First-principles data

With HSE06+SOC, we obtain for CB electrons in bismuth disulfide in P2_1 a Seebeck coefficient S at T = 900 K and doping concentration 1e+18 cm⁻³ of -515 μV/K, a Seebeck coefficient S at T = 900 K and doping concentration 1e+19 cm⁻³ of -374 μV/K, a Seebeck coefficient S at T = 900 K and doping concentration 1e+20 cm⁻³ of -202 μV/K and a Seebeck coefficient S at T = 900 K and doping concentration 1e+21 cm⁻³ of -89 μV/K.
Calculations on La2FeCo3Si4 in P-4m2 with r2SCAN yield a 11 component of the elastic stiffness tensor in Voigt notation of 214 GPa, a 12 component of the elastic stiffness tensor in Voigt notation of 47.9 GPa, a 13 component of the elastic stiffness tensor in Voigt notation of 74.5 GPa, a 33 component of the elastic stiffness tensor in Voigt notation of 136 GPa, a 44 component of the elastic stiffness tensor in Voigt notation of 94.6 GPa and a 66 component of the elastic stiffness tensor in Voigt notation of 79.7 GPa.
Calculations on C9H13N3O in P-1 with r²SCAN+rVV10 yield a mean atomic volume of 8.5 Å³/atom.
With r2SCAN, we obtain for Y3Rh2In3 in P-62m a resistivity × MFP, worst axis of 21.0 ×10⁻¹⁶ Ω m².